* Ti4Zn3Al2 (C2/m): r2SCAN distance to the convex hull 110 meV atom⁻¹, cohesive energy of the solid 3.62 eV per atom, total density of states (TDOS) at E_F 0.49 per eV per atom, band-structure Sommerfeld coefficient γ_band 10.35 mJ/(mol K²), density ρ 5.18 g/cm^3
* BaCa3Pt (P-1): r²SCAN+rVV10 distance to the convex hull 52 meV atom⁻¹, cohesive energy of the solid 3.44 eV per atom, total density of states (TDOS) at E_F 0.69 per eV per atom, band-structure Sommerfeld coefficient γ_band 8.15 mJ/(mol K²), density ρ 3.73 g/cm^3, formation energy per atom including spin-orbit coupling -0.414 eV per atom
* CaMgAu2Zn2 (P-3m1): r2SCAN distance to the convex hull 0.0 meV atom⁻¹, cohesive energy of the solid 2.82 eV per atom, total density of states (TDOS) at E_F 0.37 per eV per atom, band-structure Sommerfeld coefficient γ_band 5.28 mJ/(mol K²), density ρ 8.35 g/cm^3, formation energy per atom including spin-orbit coupling -0.571 eV per atom
* CoAu3Sn6 (P21/c): r2SCAN distance to the convex hull 66 meV atom⁻¹, cohesive energy of the solid 3.48 eV per atom, total density of states (TDOS) at E_F 0.41 per eV per atom, band-structure Sommerfeld coefficient γ_band 9.6 mJ/(mol K²), density ρ 10.11 g/cm^3, formation energy per atom including spin-orbit coupling -0.025 eV per atom
* Ti4Mn3Co (Pmmm): r2SCAN distance to the convex hull 16 meV atom⁻¹, cohesive energy of the solid 4.33 eV per atom, total density of states (TDOS) at E_F 0.79 per eV per atom, band-structure Sommerfeld coefficient γ_band 14.88 mJ/(mol K²), density ρ 6.28 g/cm^3
* Cu2NpIrO8 (Cmmm): r2SCAN distance to the convex hull 42 meV atom⁻¹, cohesive energy of the solid 4.96 eV per atom, total density of states (TDOS) at E_F 0.16 per eV per atom, band-structure Sommerfeld coefficient γ_band 4.6 mJ/(mol K²), density ρ 8.59 g/cm^3, formation energy per atom including spin-orbit coupling -1.464 eV per atom
* Y2Zn5Al3 (Ibam): r2SCAN distance to the convex hull 28 meV atom⁻¹, cohesive energy of the solid 3.05 eV per atom, total density of states (TDOS) at E_F 0.33 per eV per atom, band-structure Sommerfeld coefficient γ_band 7.7 mJ/(mol K²), density ρ 5.36 g/cm^3
* Zr3BN (Cmcm): r2SCAN distance to the convex hull 74 meV atom⁻¹, cohesive energy of the solid 6.68 eV per atom, total density of states (TDOS) at E_F 0.54 per eV per atom, band-structure Sommerfeld coefficient γ_band 6.30 mJ/(mol K²), density ρ 6.60 g/cm^3